ZnSb$_{2}$F$_{8}$ [#12]; r2SCAN+rVV10; m*$_{e}$ (∥ layers): 0.91 m_0; density of states effective mass for electrons: 2.2 m_0; N$_{c}$ at room temperature: 8.3e+19 cm⁻³; spacing of the two lowest CBs: 0.96 eV; hole mass: 2.0 m_0; effective mass of holes within the layers: 1.5 m_0
AgIBr$_{4}$ [#15]; r2SCAN+rVV10; m*$_{e}$ (∥ layers): 0.81 m_0; density of states effective mass for electrons: 4.0 m_0; N$_{c}$ at room temperature: 2e+20 cm⁻³; spacing of the two lowest CBs: 0.00 eV; hole mass: 5.6 m_0; effective mass of holes within the layers: 5.0 m_0
Mn$_{2}$TiS$_{6}$ [#12]; r2SCAN+rVV10; m*$_{e}$ (∥ layers): 0.55 m_0; density of states effective mass for electrons: 1.3 m_0; N$_{c}$ at room temperature: 3.5e+19 cm⁻³; gap to the next-higher conduction band in the same spin channel: 0.05 eV; hole mass: 0.47 m_0; effective mass of holes within the layers: 0.32 m_0
InBrF2 [C2/m]; r2SCAN+rVV10; m*$_{e}$ (∥ layers): 0.43 m_0; density of states effective mass for electrons: 0.46 m_0; N$_{c}$ at room temperature: 7.7e+18 cm⁻³; spacing of the two lowest CBs: 1.93 eV; hole mass: 2.7 m_0; effective mass of holes within the layers: 3.5 m_0
GdO(NO3) [Aem2]; r2SCAN+rVV10; m*$_{e}$ (∥ layers): 3.2 m_0; density of states effective mass for electrons: 3.5 m_0; N$_{c}$ at room temperature: 1.7e+20 cm⁻³; gap to the next-higher conduction band in the same spin channel: 0.20 eV; hole mass: 3.2 m_0; effective mass of holes within the layers: 2.3 m_0
KGeH [#11]; r2SCAN+rVV10; m*$_{e}$ (∥ layers): 0.16 m_0; density of states effective mass for electrons: 0.50 m_0; N$_{c}$ at room temperature: 8.8e+18 cm⁻³; spacing of the two lowest CBs: 1.25 eV; hole mass: 0.89 m_0; effective mass of holes within the layers: 2.8 m_0
Cu$_{2}$Se$_{3}$O$_{6}$ [#2]; r2SCAN+rVV10; m*$_{e}$ (∥ layers): 15 m_0; density of states effective mass for electrons: 5.8 m_0; N$_{c}$ at room temperature: 3.5e+20 cm⁻³; gap to the next-higher conduction band in the same spin channel: 0.04 eV; hole mass: 6.1 m_0; effective mass of holes within the layers: 10 m_0
bismuth disulfide [#12]; r2SCAN+rVV10; m*$_{e}$ (∥ layers): 0.27 m_0; density of states effective mass for electrons: 0.74 m_0; N$_{c}$ at room temperature: 1.6e+19 cm⁻³; spacing of the two lowest CBs: 1.29 eV; hole mass: 0.94 m_0; effective mass of holes within the layers: 0.69 m_0
MnPtCl$_{6}$ [#5]; r2SCAN+U+rVV10; m*$_{e}$ (∥ layers): 3.8 m_0; density of states effective mass for electrons: 3.2 m_0; N$_{c}$ at room temperature: 1.4e+20 cm⁻³; gap to the next-higher conduction band in the same spin channel: 0.16 eV; separation between E$_{c}$↑ and E$_{c}$↓: 0.02 eV; hole mass: 3.0 m_0
CuTc2O8 [P-1]; r2SCAN+rVV10; m*$_{e}$ (∥ layers): 8.3 m_0; density of states effective mass for electrons: 19 m_0; N$_{c}$ at room temperature: 2.1e+21 cm⁻³; gap to the next-higher conduction band in the same spin channel: 1.20 eV; hole mass: 14 m_0; effective mass of holes within the layers: 14 m_0
PtAuF6 [P-1]; r²SCAN; m*$_{e}$ (∥ layers): 4.4 m_0; density of states effective mass for electrons: 14 m_0; N$_{c}$ at room temperature: 1.2e+21 cm⁻³; gap to the next-higher conduction band in the same spin channel: 1.09 eV; hole mass: 4.9 m_0; effective mass of holes within the layers: 4.9 m_0
boron nitride [#42]; r2SCAN+rVV10; m*$_{e}$ (∥ layers): 0.40 m_0; density of states effective mass for electrons: 0.70 m_0; N$_{c}$ at room temperature: 1.5e+19 cm⁻³; hole mass: 0.93 m_0; effective mass of holes within the layers: 0.74 m_0; hole density-of-states effective mass: 1.6 m_0
TlAuH$_{2}$F$_{8}$ [#2]; r2SCAN+rVV10; m*$_{e}$ (∥ layers): 0.68 m_0; density of states effective mass for electrons: 0.68 m_0; N$_{c}$ at room temperature: 1.4e+19 cm⁻³; spacing of the two lowest CBs: 1.41 eV; hole mass: 2.0 m_0; effective mass of holes within the layers: 1.6 m_0
gold(II) sulfate [#61]; r2SCAN+rVV10; m*$_{e}$ (∥ layers): 16 m_0; density of states effective mass for electrons: 11 m_0; N$_{c}$ at room temperature: 9.5e+20 cm⁻³; spacing of the two lowest CBs: 0.00 eV; hole mass: 8.1 m_0; effective mass of holes within the layers: 6.0 m_0
PdAuF$_{6}$ [#14]; r²SCAN; m*$_{e}$ (∥ layers): 2.7 m_0; density of states effective mass for electrons: 6.0 m_0; N$_{c}$ at room temperature: 3.7e+20 cm⁻³; gap to the next-higher conduction band in the same spin channel: 0.92 eV; hole mass: 1.8 m_0; effective mass of holes within the layers: 1.2 m_0
CrSbBr$_{6}$ [#5]; r2SCAN+U+rVV10; m*$_{e}$ (∥ layers): 9.1 m_0; density of states effective mass for electrons: 8.0 m_0; N$_{c}$ at room temperature: 5.7e+20 cm⁻³; gap to the next-higher conduction band in the same spin channel: 0.01 eV; hole mass: 2.7 m_0; effective mass of holes within the layers: 2.5 m_0
monoclinic PbGa2UCl8 [P2/m, monoclinic]; r2SCAN+rVV10; m*$_{e}$ (∥ layers): 18 m_0; density of states effective mass for electrons: 10 m_0; N$_{c}$ at room temperature: 7.9e+20 cm⁻³; gap to the next-higher conduction band in the same spin channel: 0.02 eV; separation between E$_{c}$↑ and E$_{c}$↓: 0.80 eV; hole mass: 38 m_0
KPI$_{4}$ [#5]; r2SCAN+rVV10; m*$_{e}$ (∥ layers): 2.2 m_0; density of states effective mass for electrons: 2.2 m_0; N$_{c}$ at room temperature: 8.2e+19 cm⁻³; spacing of the two lowest CBs: 0.07 eV; hole mass: 1.0 m_0; effective mass of holes within the layers: 1.2 m_0
C$_{30}$H$_{32}$Cl$_{2}$Cu$_{2}$N$_{6}$O$_{2}$S$_{2}$ [#12]; r2SCAN+rVV10; m*$_{e}$ (∥ layers): 4.9 m_0; density of states effective mass for electrons: 9.0 m_0; N$_{c}$ at room temperature: 6.8e+20 cm⁻³; spacing of the two lowest CBs: 0.00 eV; hole mass: 15 m_0; effective mass of holes within the layers: 10 m_0
PbHg$_{2}$Cl$_{6}$ [#2]; r2SCAN+rVV10; m*$_{e}$ (∥ layers): 0.85 m_0; density of states effective mass for electrons: 1.2 m_0; N$_{c}$ at room temperature: 3.4e+19 cm⁻³; spacing of the two lowest CBs: 0.25 eV; hole mass: 2.0 m_0; effective mass of holes within the layers: 2.0 m_0